First-principles data

SnRh4La2Sb3 [P-4m2] by r2SCAN → elastic constant (C11) 179 GPa, elastic constant (C12) 76.2 GPa, elastic constant (C13) 105 GPa, elastic constant (C33) 181 GPa, elastic constant (C44) 45.6 GPa, elastic constant (C66) 33.9 GPa